## RhPtSr₂N₂ (space group Pmmm)
r2SCAN meta-GGA results
average Bader charge of Sr: 1.46 e
average Bader charge of Pt: -0.16 e
average Bader charge of Rh: -0.19 e
average Bader charge of N: -1.29 e

## Al₂Ag₂Cu₃ (space group C2/m)
r2SCAN meta-GGA results
average Bader charge of Cu: -0.49 e
average Bader charge of Ag: -0.56 e
average Bader charge of Al: 1.30 e

## Bi₃IrBa (space group Pmn2₁)
r2SCAN+rVV10 results
average Bader charge of Ba: 1.25 e
average Bader charge of Ir: -0.99 e
average Bader charge of Bi: -0.09 e

## Rh₅Sc₂B₂P (space group P4/mbm)
r2SCAN meta-GGA results
average Bader charge of Sc: 1.65 e
average Bader charge of Rh: -0.51 e
average Bader charge of B: -0.19 e
average Bader charge of P: -0.35 e

## Ta₃Sc₂C₄ (space group C2/m)
r2SCAN meta-GGA results
average Bader charge of Sc: 1.58 e
average Bader charge of Ta: 1.65 e
average Bader charge of C: -2.02 e

## HfFr₄Se₄ (space group I4̄2m)
r2SCAN+rVV10 results
average Bader charge of Fr: 0.79 e
average Bader charge of Hf: 1.93 e
average Bader charge of Se: -1.27 e

## CrBiKCl₆ (space group C2/c)
r2SCAN+U+rVV10 results
average Bader charge of K: 0.87 e
average Bader charge of Bi: 1.76 e
average Bader charge of Cr: 1.40 e
average Bader charge of Cl: -0.67 e

## Ba4La2Cu2O9 (space group P-4n2)
r2SCAN+U results
average Bader charge of Ba: 1.51 e
average Bader charge of La: 2.06 e
average Bader charge of Cu: 1.03 e
average Bader charge of O: -1.36 e

## C17H15N5O2 (space group P1)
r2SCAN+rVV10 results
average Bader charge of C: 0.30 e
average Bader charge of H: 0.15 e
average Bader charge of O: -0.86 e
average Bader charge of N: -1.12 e

## TcMg₃H₇ (space group P6₃/mmc)
r2SCAN meta-GGA results
average Bader charge of Mg: 1.67 e
average Bader charge of Tc: -0.39 e
average Bader charge of H: -0.66 e

## Mn₂ZrCP (space group Cmcm)
r2SCAN meta-GGA results
average Bader charge of Zr: 1.90 e
average Bader charge of Mn: 0.58 e
average Bader charge of C: -1.76 e
average Bader charge of P: -1.32 e

## K₄H₅PO₁₆S₃ (space group P1)
r2SCAN meta-GGA results
average Bader charge of K: 0.90 e
average Bader charge of H: 0.67 e
average Bader charge of P: 3.89 e
average Bader charge of S: 4.05 e
average Bader charge of O: -1.44 e

## Al₅AuPtBa (space group Imm2)
r2SCAN meta-GGA results
average Bader charge of Ba: 1.21 e
average Bader charge of Pt: -4.17 e
average Bader charge of Au: -3.52 e
average Bader charge of Al: 1.30 e

## CuRu₆Nb₅ (space group Immm)
r2SCAN meta-GGA results
average Bader charge of Nb: 1.21 e
average Bader charge of Ru: -1.00 e
average Bader charge of Cu: -0.05 e

## Hf3VSe8 (space group R-3m)
r2SCAN+rVV10 results
average Bader charge of Hf: 2.06 e
average Bader charge of V: 1.46 e
average Bader charge of Se: -0.95 e

## Hf6SnSb2 (space group P-62m)
r2SCAN meta-GGA results
average Bader charge of Hf: 0.95 e
average Bader charge of Sn: -1.94 e
average Bader charge of Sb: -1.87 e

## AgAl (space group P21/m)
r2SCAN meta-GGA results
average Bader charge of Ag: -1.04 e
average Bader charge of Al: 1.04 e

## Sc6Cu5Au (space group Cmmm)
r2SCAN meta-GGA results
average Bader charge of Sc: 1.52 e
average Bader charge of Cu: -1.42 e
average Bader charge of Au: -2.02 e

## TaCa₄N₄ (space group P1̄)
r2SCAN meta-GGA results
average Bader charge of Ca: 1.39 e
average Bader charge of Ta: 2.28 e
average Bader charge of N: -1.88 e

## AlCuCa₂ (space group Amm2)
r2SCAN meta-GGA results
average Bader charge of Ca: 1.31 e
average Bader charge of Cu: -2.01 e
average Bader charge of Al: -0.61 e

## La2Mg3Rh2 (space group C2/m)
r2SCAN meta-GGA results
average Bader charge of La: 1.16 e
average Bader charge of Mg: 1.10 e
average Bader charge of Rh: -2.82 e

## SiBr2F10 (space group P21/c)
r2SCAN+rVV10 results
average Bader charge of Si: 3.41 e
average Bader charge of Br: 1.64 e
average Bader charge of F: -0.67 e

## Hf2TiAlC (space group P4/mmm)
r2SCAN meta-GGA results
average Bader charge of Hf: 1.25 e
average Bader charge of Ti: 1.20 e
average Bader charge of Al: -1.27 e
average Bader charge of C: -2.44 e

## NpK₂Te₃ (space group C2/m)
r2SCAN+rVV10 results
average Bader charge of K: 0.79 e
average Bader charge of Np: 1.74 e
average Bader charge of Te: -1.11 e

## La2ScAlO6 (space group P21/c)
r2SCAN meta-GGA results
average Bader charge of La: 2.13 e
average Bader charge of Sc: 2.05 e
average Bader charge of Al: 2.59 e
average Bader charge of O: -1.48 e

## ZnPt₄La (space group Cmmm)
r2SCAN meta-GGA results
average Bader charge of La: 1.74 e
average Bader charge of Pt: -0.58 e
average Bader charge of Zn: 0.56 e

## PtPd₂Hf₃ (space group P2₁/m)
r2SCAN meta-GGA results
average Bader charge of Hf: 1.72 e
average Bader charge of Pd: -1.55 e
average Bader charge of Pt: -2.08 e

## C19H13ClO2 (space group P21)
r2SCAN+rVV10 results
average Bader charge of C: 0.08 e
average Bader charge of H: 0.08 e
average Bader charge of O: -1.07 e
average Bader charge of Cl: -0.27 e

## Zn₅Cu₅Ba₂ (space group Pmmm)
r2SCAN meta-GGA results
average Bader charge of Ba: 1.13 e
average Bader charge of Cu: -0.32 e
average Bader charge of Zn: -0.13 e

## InSb₃ (space group P4/nmm)
r2SCAN+rVV10 results
average Bader charge of In: 0.48 e
average Bader charge of Sb: -0.16 e

## Cd₂Ag₃Sr (space group P6/mmm)
r2SCAN meta-GGA results
average Bader charge of Sr: 1.40 e
average Bader charge of Ag: -0.39 e
average Bader charge of Cd: -0.11 e

## orthorhombic NH₄H₂PO₄
r2SCAN+rVV10 results
average Bader charge of N: -1.22 e
average Bader charge of H: 0.57 e
average Bader charge of P: 3.87 e
average Bader charge of O: -1.51 e